- LiGaSiO4 (I212121): r²SCAN ΔE$_{f}$ -2.55 eV per atom
- N$_{2}$SY$_{2}$Zn (R$\bar{3}$m, No. 166): r²SCAN ΔE$_{f}$ -1.61 eV per atom
- KP$_{2}$PtRb (Cmcm, No. 63): r²SCAN+rVV10 ΔE$_{f}$ -0.65 eV per atom
- BP (P6$_{3}$/mmc, No. 194): PBEsol+D3(BJ) ΔE$_{f}$ 0.63 eV per atom [expt.: BP (cubic, F-43m): formation enthalpy = -29 kcal/mol, or -0.629 eV/atom (295 K, from violet phosphorus)]
- H$_{3}$LaNi (Cmcm, No. 63): r²SCAN ΔE$_{f}$ -0.50 eV per atom
- I$_{2}$Lu$_{2}$Te (R$\bar{3}$m, No. 166): r²SCAN+rVV10 ΔE$_{f}$ -1.26 eV per atom
- CaMgPb$_{2}$ (Fm$\bar{3}$m, No. 225): GGA-PBEsol ΔE$_{f}$ -0.32 eV per atom
- FeKO$_{8}$Se$_{2}$ (C2/m, No. 12): r²SCAN+U ΔE$_{f}$ -1.24 eV per atom